First-principles data

According to r2SCAN meta-GGA, tetragonal BeCdO$_{2}$ (I$\bar{4}$2d) has a position of the highest-frequency peak in the oxygen NQR spectrum of 0.289 MHz.
According to r²SCAN+rVV10, Fr2LiTlBr6 (Fm-3m) has a position of the highest-frequency peak in the bromine NQR spectrum of 118 MHz.
According to r²SCAN+U, spinel Rh$_{2}$MnO$_{4}$ has a position of the highest-frequency peak in the oxygen NQR spectrum of 0.264 MHz.
At the r²SCAN+rVV10 level, cubic YLiRb$_{2}$Cl$_{6}$ (Fm$\bar{3}$m) shows a position of the highest-frequency peak in the chlorine NQR spectrum of 3.52 MHz.
According to r²SCAN+U, cubic MoLiFrO$_{4}$ (F$\bar{4}$3m) has a position of the highest-frequency peak in the oxygen NQR spectrum of 0.231 MHz.
According to r2SCAN meta-GGA, cubic PaScBa$_{2}$O$_{6}$ (Fm$\bar{3}$m) has a position of the highest-frequency peak in the oxygen NQR spectrum of 0.282 MHz.